| compound | symmetry | system | functional | remark | result | measured |
|---|---|---|---|---|---|---|
| FeZrI6 | P-31m | - | r²SCAN+U+rVV10 | - | energy separation to the next valence band of the same spin 0.12 eV | - |
| chalcopyrite copper gallium telluride | I-42d | - | AM05 | - | isotropic shear modulus 26.9 GPa; tensile modulus (isotropic) 69.1 GPa; Poisson's ratio of a randomly oriented polycrystal 0.284; elastic stiffness coefficient c11 77.1 GPa; elastic stiffness coefficient c12 41.9 GPa; elastic stiffness coefficient c13 41.6 GPa | Young's modulus = 60.4 GPa (chalcopyrite, ultrasound) |
| RaCa4Te5 | C2/m | - | r²SCAN+rVV10 | - | hull distance 42 meV per atom; cohesive energy (E_coh) 4.20 eV per atom; volumetric mass density 4.88 g/cm3; heat of formation with spin-orbit effects included -1.890 eV per atom | - |
| Ba8In8O19 | Cm | C on O's site, site 4b at 0.28 0.39 0.22 | r²SCAN with HSE06 band edges | - | (4+/3+) charge transition level below the CBM 2.14 eV; (3+/2+) charge transition level above the VBM 0.98 eV; (3+/2+) charge transition level below the CBM 1.53 eV; (2+/+) charge transition level above the VBM 1.58 eV; (2+/+) charge transition level below the CBM 0.93 eV | - |
| ZnIn3AsSe4 | P1 | - | HSE06+SOC | - | σ/τ at zero doping and T = 900 K 0.00028 ×10¹⁸ per Ω m s | - |
| LuAlO3 (LuAP) | Pnma | - | r²SCAN | - | density-of-states mass of conduction electrons 0.73 m_e; effective density of states in the conduction band at 300 K 1.6e+19 per cm³; CB1–CB2 separation 0.18 eV; hole effective mass 3.4 m_e; hole density-of-states effective mass 4.1 m_e; valence-band effective DOS at 300 K 2.1e+20 per cm³ | - |
| C7H6N4O2 | P2_1/c | - | r²SCAN+rVV10 | - | energy spacing of the two uppermost valence bands 0.00 eV | - |
| Ba2RuIrO6 | R-3m | - | r²SCAN shifted to the HSE06 gap | - | refractive index perpendicular to the c axis at 589 nm 0.95; refractive index n_c at 589 nm 2.06 | - |
| C6H10Cl2N2O | P-1 | - | r²SCAN+rVV10 | - | linear pressure coefficient of E_g -77.9 meV/GPa; computed volumetric deformation potential of the energy gap 1.30 eV; computed rate of change of the minimum vertical gap with the natural logarithm of volume 1.20 eV; incompressibility K 16.7 GPa | - |
| Ba12FeSi3S20 | Pm | - | r²SCAN+rVV10 | - | lattice vibrational free energy at 50 K 34 meV per atom; lattice vibrational free energy at 100 K 29 meV per atom; lattice vibrational free energy at 200 K 8 meV per atom; lattice vibrational free energy at 298 K -23 meV per atom; lattice vibrational free energy at 600 K -160 meV per atom; lattice vibrational free energy at 1000 K -401 meV per atom | - |
| BaAg2BiAs | P4/nmm | - | TM | - | density of states within about 0.4 eV of the Fermi energy 0.275 states/eV per atom | - |
| delafossite palladium cobaltate | R-3m | - | LAK | - | cell parameter a 2.887 Å; unit cell dimension c 17.994 Å | a = 2.83, c = 17.743 Å (delafossite) |
| Cu3AuS2 | R32 | - | LDA | - | directionally averaged hole effective mass (harmonic mean) 1.112 m_e | - |
| Ca2FePdO6 | P2_1/c | - | HSE06 | - | computed smallest direct gap 0.62 eV | - |
| AuInSnSe3 | Cmcm | - | r²SCAN+SOC | The undoped crystal's own electrons and holes change the coefficient by 10 μV/K or more up to 10¹⁹ per cm³ at 600 K and up to 10¹⁹ at 900 K, and the second set's often at heavier doping and lower temperature too. Those values hang on the gap, and on giving electrons and holes the same relaxation time. r2SCAN usually makes a gap too narrow. HSE06 gives these bands a gap of 0.63 eV | undoped Seebeck coefficient at 300 K in the density-of-states scattering model 96 uV/K; undoped Seebeck coefficient at 600 K in the density-of-states scattering model 86 uV/K; undoped Seebeck coefficient at 900 K in the density-of-states scattering model 97 uV/K | - |
| Mn3Al5 | I4/mmm | - | r²SCAN | - | highest magnetic moment on any atom 3.16 μ_B; saturation magnetization 0.00 T; magnitude of the spin polarisation P at the Fermi energy 0.00 %; min(E_non-FM) − E_FM -42 meV per magnetic atom | - |
| Y2(CO3)3 | I213 | Cl on O's site, site 12b at 0.48 0 0.25 | r²SCAN with HSE06 band edges | further charges may be stable | zero-phonon transition energy for hole capture by the q = 0 defect 4.21 eV; relaxation energy for hole capture in charge state 0 2.72 eV; mean phonon energy of the q → q + 1 hole-capture transition with q = 0 73 meV; Huang–Rhys factor S (lower bound, hole capture, q = 0) 37.5; classical barrier for nonradiative hole capture in charge state 0 0.20 eV; PL band maximum ħω_max for radiative capture of a VBM hole in charge state 0 1.49 eV | - |
| BaMg2Ag2 | I4/mmm | - | r²SCAN | - | maximum ρλ over the transport axes 19.9 ×10⁻¹⁶ Ω m² | - |
| PtZnGe | P4/nmm | - | r²SCAN | - | D(E_F) with spin-orbit interaction 0.28 per eV per atom | - |
| Ba4Am3O10 | I4/mmm | - | HSE06 | - | computed band gap E_g 0.05 eV | - |
| Mg2Pt3Zn | P-3m1 | - | r²SCAN | - | D(E_F) with spin-orbit interaction 0.54 per eV per atom; cohesive energy including spin-orbit coupling 4.13 eV per atom | - |
| ZrNiIn5 | P4/mmm | - | r²SCAN | - | L* 81; CIE a* -3; b* coordinate in CIELAB colour space -1; chroma (C*_ab) 4 | - |
| PbMnPuO5 | C2/c | - | r²SCAN+U | - | hull distance 208 meV per atom; volumetric mass density 7.61 g/cm3; heat of formation with spin-orbit effects included -2.245 eV per atom | - |
| YAlSi | Cmcm | (001)-oriented surface, terminated by YSi over Al | r²SCAN | - | work function φ 3.57 eV | - |
| AgTa2O6 | P4/mmm | - | r²SCAN | - | bandwidth of hyperbolic dispersion 0.00 eV; average interband dielectric loss factor ε″ over the 800–2500 nm band 2.3 | - |
| Sr2In17 | R-3m | - | r²SCAN | - | maximum ρλ over the transport axes 20.4 ×10⁻¹⁶ Ω m² | - |
| Fe4NiPd2Pt2 | C2/m | - | r²SCAN | - | saturation magnetization 1.41 T; spin polarization at E_F -57 % | - |
| HfZrO4(001) [P-1] [baddeleyite (001)] with a Co2Si(100) [Pnma] overlayer | - | - | r²SCAN+rVV10 | - | minimum interfacial distance 1.80 Å; interfacial dipole -0.744 eV | - |
| SrCuScTeS2 | Cmcm | - | r²SCAN | - | per-atom electron population of the occupied Cu(3d) states 9.7; normalized first moment of the occupied Cu 3d projected density of states about the VBM -2.81 eV; per-atom electron population of the occupied Sc(3d) states 1.7; per-atom electron population of the occupied Te(5s) states 1.8; normalized first moment of the occupied Te 5s projected density of states about the VBM -11.61 eV; per-atom electron population of the occupied Te(5p) states 4.9 | - |
| NaLiCaI4 | Imma | - | r²SCAN+rVV10 | - | average atomic basin volume of sodium from Bader analysis 9.8 Å³; average atomic basin volume of lithium from Bader analysis 4.3 Å³; average atomic basin volume of calcium from Bader analysis 14.6 Å³; average atomic basin volume of iodine from Bader analysis 55.6 Å³ | - |
| Ga2O3(100) [C2/m] with a Ba3In2O6(001) [I4/mmm] overlayer | - | - | r²SCAN+rVV10 | - | W_sep 0.876 J m-2; minimum interfacial distance 1.98 Å; interfacial dipole -1.73 eV | - |
| LaRhIrO6 | P-31c | - | r²SCAN | - | average second-order on-site IFC of La atoms 111 N/m; average second-order on-site IFC of Rh atoms 501 N/m; average second-order on-site IFC of Ir atoms 677 N/m; average second-order on-site IFC of O atoms 199 N/m | - |